Computed values

| Crystal | Space group | Case | Method | Electronic DOS in a window of about ±0.2 eV centered on the Fermi energy [states/eV per atom] |
|---|---|---|---|---|
| AgTi4 | I4/mmm | on the lattice of AgAl4 | vdW-DF3-opt1 | 1.271 |